First-principles data

niobium(II) oxide (NbO) (Pm-3m) / PBEsol+DMFT / linear specific heat coefficient γ: 2.560 mJ/(mol K²); vs experiment: Sommerfeld coefficient = 2.48 mJ/(mol K²) (ordered defect NaCl)
BaSnAs2 (I4/mcm) / r²SCAN+rVV10 / formation energy relative to the convex hull: 1 meV per atom / cohesive energy: 3.75 eV atom⁻¹ / N(E_F): 0.02 per eV per atom / band value of the electronic specific heat coefficient: 0.20 mJ/(mol K²) / calculated density: 6.00 g/cm3 / formation enthalpy with spin-orbit coupling: -0.795 eV atom⁻¹
delta-yttrium(II) hydride (YH2) (Fm-3m) / DFT (r2SCAN) / formation energy relative to the convex hull: 0.0 meV per atom / cohesive energy: 3.73 eV atom⁻¹ / N(E_F): 0.22 per eV per atom / band value of the electronic specific heat coefficient: 1.53 mJ/(mol K²) / calculated density: 4.29 g/cm3; vs experiment: density = 4.237 g/cm³
Zr3Rh2PdZnIn2 (Amm2) / DFT (r2SCAN) / formation energy relative to the convex hull: 9 meV per atom / cohesive energy: 4.97 eV atom⁻¹ / N(E_F): 0.65 per eV per atom / band value of the electronic specific heat coefficient: 13.86 mJ/(mol K²) / calculated density: 8.85 g/cm3
Sn6Se5S (C2/m) / r²SCAN+rVV10 / formation energy relative to the convex hull: 54 meV per atom / cohesive energy: 3.55 eV atom⁻¹ / N(E_F): 0.002 per eV per atom / band value of the electronic specific heat coefficient: 0.06 mJ/(mol K²) / calculated density: 5.98 g/cm3 / formation enthalpy with spin-orbit coupling: -0.422 eV atom⁻¹
Sc6SbO12 (R-3) / r²SCAN, harmonic, at constant volume / lattice specific heat at 298 K in the harmonic approximation (r2SCAN): 367 J/(mol K)
Sr2Au9Al3 (C2/c) / DFT (r2SCAN) / formation energy relative to the convex hull: 2 meV per atom / cohesive energy: 3.80 eV atom⁻¹ / N(E_F): 0.34 per eV per atom / band value of the electronic specific heat coefficient: 11.2 mJ/(mol K²) / calculated density: 12.25 g/cm3 / formation enthalpy with spin-orbit coupling: -0.578 eV atom⁻¹
CoAuSb6 (C2/m) / r²SCAN+rVV10 / formation energy relative to the convex hull: 77 meV per atom / cohesive energy: 3.22 eV atom⁻¹ / N(E_F): 0.53 per eV per atom / band value of the electronic specific heat coefficient: 10.00 mJ/(mol K²) / calculated density: 7.94 g/cm3 / formation enthalpy with spin-orbit coupling: -0.023 eV atom⁻¹
Li2Nb3O3 (Cm) / PET-MAD, harmonic, on a structure that the potential relaxed and DFT didn't / upper-to-lower edge frequency ratio of the lowest phonon band gap (machine-learning potential, 1 if no gap): 1 / ZPE (MLIP): 61.2 meV per atom / vibrational entropy at 298 K from a machine-learning potential: 155.2 J/(mol K)
Ni3Cu3Zn2B (P-62m) / DFT (r2SCAN) / formation energy relative to the convex hull: 50 meV per atom / cohesive energy: 4.00 eV atom⁻¹ / N(E_F): 0.39 per eV per atom / band value of the electronic specific heat coefficient: 8.37 mJ/(mol K²) / calculated density: 8.65 g/cm3
Zr2As2SeS (Imm2) / DFT (r2SCAN) / formation energy relative to the convex hull: 12 meV per atom / cohesive energy: 5.10 eV atom⁻¹ / N(E_F): 0.16 per eV per atom / band value of the electronic specific heat coefficient: 2.28 mJ/(mol K²) / calculated density: 6.13 g/cm3
YPdGa (Pnma) / DFT (r2SCAN) / formation energy relative to the convex hull: 0.0 meV per atom / cohesive energy: 4.63 eV atom⁻¹ / N(E_F): 0.56 per eV per atom / band value of the electronic specific heat coefficient: 3.93 mJ/(mol K²) / calculated density: 7.49 g/cm3